## Mo$_{3}$WSe$_{2}$S$_{6}$ (space group P-6m2)
r2SCAN+rVV10 results
K/G: 1.43
v$_{l}$: 4.23 km/s
transverse sound velocity: 2.55 km/s
mean sound speed: 2.82 km/s
Debye temperature: 316 K
lower limit of lattice thermal conductivity: 0.74 W/mK

## Al$_{2}$Fe$_{2}$Mn$_{2}$CrW (space group P-4m2)
r2SCAN meta-GGA results
remark: metallic, and in good metals electrons carry most of the heat
K/G: 2.07
v$_{l}$: 5.08 km/s
transverse sound velocity: 2.75 km/s
mean sound speed: 3.07 km/s
Debye temperature: 383 K
lower limit of lattice thermal conductivity: 1.0 W/mK